First-principles data

When Mn at the Ru position in Mg₂RuH₄ (space group Cmcm, orthorhombic) (substitution level 1/8) is calculated with r2SCAN+rVV10, the substitutional energy is 1.64 eV.
When O at the S position in chalcopyrite CuAlS₂ (substitution level 1/16) is calculated with PBEsol, the substitutional energy is -1.84 eV.
We ran PBEsol on Bi substituting for Si in Li2CdSiO4 (space group Pmn21) (1 in 4) (remark: doubtful: two programs disagree under PBEsol) and found that its substitutional energy is 7.49 eV.
We ran rMS-RPBEl on Zn at the Ni position (11-fold site) in CaNi₆As₄ (space group P6̄m2, hexagonal) (substitution level 1/18) (remark: doubtful: it includes the strain energy of another functional's geometry) and found that its substitutional energy is 0.82 eV.
We ran LDA on P at the C position (next to 3 Ge and 1 Si) in Ge₃SiC (space group Cm, monoclinic) (substitution level 1/6) (remark: doubtful: it includes the strain energy of another functional's geometry) and found that its substitutional energy is -1.41 eV.
We ran PBEsol on Sc at the Zr position in ZrS (space group P4/nmm, tetragonal) (substitution level 1/16) and found that its substitutional energy is -0.64 eV.
We ran SCAN+rVV10 on Te at the Se position (site 1 of 2) in AuBiOSe (space group P2₁, monoclinic) (substitution level 1/8) (remark: doubtful: it includes the strain energy of another functional's geometry) and found that its substitutional energy is 0.34 eV.
We ran PET-OMAD-S (machine-learned potential) on Al substituting for Cd (site 4 of 5) in Cd7HgS7Se (space group Cm) (1 in 14) and found that its substitutional energy is -0.66 eV.
When Sn at the In position (next to 1 As and 3 Sb) in In₂Al₄AsSb₅ (space group P1, triclinic) (substitution level 1/4) is calculated with HSE06 (remark: doubtful: it includes the strain energy of another functional's geometry), the substitutional energy is 1.13 eV.
We ran PET-OMat-S (machine-learned potential) on Se at the S position (site 1 of 4) in TaSn₃S₈ (space group P2/m, monoclinic) (substitution level 1/16) (remark: doubtful: it includes the strain energy of another functional's geometry) and found that its substitutional energy is 0.09 eV.
We ran PBEsol+D3 on Ga at the Si position (site 2 of 3) in β′-Mg₉Si₅ (substitution level 1/10) (remark: doubtful: it includes the strain energy of another functional's geometry) and found that its substitutional energy is 0.16 eV.
We ran PBEsol on Cd substituting for In in Mg6PtIn2 (space group P31m) (1 in 12) and found that its substitutional energy is 0.11 eV.
When Pd at the Cu position in TiCu₂Al (space group Fm3̄m, cubic) (substitution level 1/16) is calculated with HSE06 (remark: doubtful: it includes the strain energy of another functional's geometry), the substitutional energy is -1.44 eV.
When In substituting for Sn (site 1 of 2) in Pd12AgSn3 (space group P4/mmm) (1 in 6) is calculated with optPBE-vdW (remark: doubtful: it includes the strain energy of another functional's geometry), the substitutional energy is 0.19 eV.
We ran r2SCAN+D4 on Au at the Hg position in Cd₂Hg₂SeTe₃ (space group Pmm2, orthorhombic) (substitution level 1/8) and found that its substitutional energy is 0.90 eV.
When W substituting for Mo in Ti2MoSi2 (space group P4/mbm) (1 in 6) is calculated with HSE06, the substitutional energy is 0.27 eV.
When Se at the S position (next to 2 Ag and 2 As) in Ag₂AsS₃ (space group Cm, monoclinic) (substitution level 1/15) is calculated with mBEEF (remark: doubtful: it includes the strain energy of another functional's geometry), the substitutional energy is -0.22 eV.
When Ba at the K position in KNaRu₂O₆ (space group C2/c, monoclinic) (substitution level 1/4) is calculated with r2SCAN (remark: not the ground state), the substitutional energy is -2.26 eV.
We ran MS-B86bl on Mo substituting for Ta in Ca2LaTaO6 (space group R-3) (1 in 7) (remark: doubtful: it includes the strain energy of another functional's geometry) and found that its substitutional energy is 3.90 eV.
We ran PBEsol on Ga at the Si position (site 1 of 2) in La₂PtAl₆Si₄ (space group R3̄m, rhombohedral) (substitution level 1/16) and found that its substitutional energy is 0.17 eV.
We ran LDA on Sb at the Ir position in Cs₂IrClBr₅ (space group I4mm, tetragonal) (substitution level 1/4) (remark: doubtful: it includes the strain energy of another functional's geometry) and found that its substitutional energy is -1.27 eV.
When Sn at the As position (5-fold site) in La₂Pd₄As₃Te (space group C222, orthorhombic) (substitution level 1/9) is calculated with PET-OMat-S (machine-learned potential), the substitutional energy is 0.36 eV.
We ran BLYP on Si at the O position (next to 3 Ga) in InGaZnO₄ (space group R3m, rhombohedral) (substitution level 1/28) (remark: doubtful: it includes the strain energy of another functional's geometry) and found that its substitutional energy is 5.68 eV.
When Te substituting for S in monazite-type CaSO4 (space group P21/c) (1 in 4) is calculated with revTPSS (remark: doubtful: it includes the strain energy of another functional's geometry), the substitutional energy is 3.37 eV.